YRuSi (P4/nmm, #129) was studied in r²SCAN, where its spin polarisation of the current, negative for the minority spin equals 0.0 %, its lowest plasma frequency of any direction equals 3.45 eV, its highest plasma frequency of any direction equals 3.46 eV, its resistivity times mean free path equals 16.4 10⁻¹⁶ Ω m², its resistivity times mean free path, along the best axis equals 16.1 10⁻¹⁶ Ω m² and its resistivity times mean free path, along the worst axis equals 17.0 10⁻¹⁶ Ω m².